DFT results

1. tetragonal Ga₆ScMg [P4/mmm, no. 123]: MACE-MPA-0 (machine-learned potential) shear modulus (Hill average) 20.65 GPa, Young's modulus (Hill average) 55.91 GPa, elastic constant C11 95.23 GPa, elastic constant C12 46.49 GPa, elastic constant C13 49.20 GPa, elastic constant C33 92.22 GPa
2. triclinic CoMnB₂(001) slab [P1̄, no. 2], slab: large: RPBE adsorption energy of O by RPBE -0.22 eV
3. trigonal MoW₂ [P3̄m1, no. 164]: DFT (r2SCAN) bulk modulus 304 GPa
4. Fm-3m Pt(111) on P42/mnm GeO2(100): r2SCAN+rVV10 (remark: this method failed a lab check: work of separation) work of separation 0.740 J/m²
5. rhombohedral Zr₅Sc₃N₈ [R3̄m, no. 166]: DFT (r2SCAN) resistivity times mean free path along worst axis 11.4 ×10⁻¹⁶ Ω m²
6. hexagonal Zr₂Sc₃Si₃ [P6₃/mcm, no. 193]: DFT (r2SCAN) electrons outside the atoms per formula unit 0.29
7. tetragonal Be₄CsP₃ [P4/mmm, no. 123], V_{P} center: the study of a defect in DD-RSH-CAM (with r2SCAN's lattice and size correction) defect's donor level by DD-RSH-CAM, below the conduction-band bottom 0.30 eV, defect's acceptor level by DD-RSH-CAM, above the valence-band top 1.50 eV, distance of the anion vacancy's deepest level from a band edge, by DD-RSH-CAM 0.30 eV
8. tetragonal AlMg₃₀CuO₃₂ [P4/mmm, no. 123]: Boltzmann equation in r2SCAN ratio of the best direction's lattice thermal conductivity to the worst's at 300 K by the Boltzmann equation in r2SCAN 1.07, lattice thermal conductivity in its worst direction at 300 K by the Boltzmann equation in r2SCAN 20.13 W/(m K), mean width of the phonons, as a share of their frequency, at 300 K by the Boltzmann equation in r2SCAN 0.91 %, mean lattice thermal conductivity at 300 K by the Boltzmann equation in r2SCAN 21.12 W/(m K), mean lattice thermal conductivity in r2SCAN at 300 K in grains of 20 nm 7.65 W/(m K)
9. ScPd₃(111) [Pm3̄m] on Au(111) [Fm3̄m]: r2SCAN+rVV10 work of separation 3.25 J/m², shortest distance across 2.80 Å, contact potential -0.714 eV
10. orthorhombic GaNaK₂As₂ [Ibam, no. 72]: r2SCAN + spin-orbit coupling undoped Seebeck coefficient with scattering by density of states (900 K) -773 μV/K
11. tetragonal SnZn₂AuNa [I4mm, no. 107]: AM05 density of states within about 0.2 eV of the Fermi level 0.425 states/eV per atom
12. monoclinic KMn₂O₉HP₂ [P2₁/m, no. 11]: r2SCAN+U electrons per atom (filled shells, P 3p) 1.1, band centre from the valence band top (filled shells, P 3p) -6.07 eV, electrons per atom (filled shells, O 2p) 5.1, band centre from the valence band top (filled shells, O 2p) -3.80 eV